Calculated properties

Dy2Ir3Ge5 in Ibam, No. 72
functional: r2SCAN meta-GGA
400–700 nm absorption cross section per volume of a sphere in water in the small-particle limit: 12 μm²/μm³
700–1350 nm absorption cross section per volume of a sphere in water in the small-particle limit: 6.3 μm²/μm³

Ni2InSn in Pmmn, No. 59
functional: r2SCAN meta-GGA
400–700 nm absorption cross section per volume of a sphere in water in the small-particle limit: 17 μm²/μm³
700–1350 nm absorption cross section per volume of a sphere in water in the small-particle limit: 5.2 μm²/μm³

CaScGe2 in Amm2, No. 38
functional: r2SCAN meta-GGA
400–700 nm absorption cross section per volume of a sphere in water in the small-particle limit: 11 μm²/μm³
700–1350 nm absorption cross section per volume of a sphere in water in the small-particle limit: 8.4 μm²/μm³

Hf10Sn7 in P-31m, No. 162
functional: r2SCAN meta-GGA
400–700 nm absorption cross section per volume of a sphere in water in the small-particle limit: 14 μm²/μm³
700–1350 nm absorption cross section per volume of a sphere in water in the small-particle limit: 5.6 μm²/μm³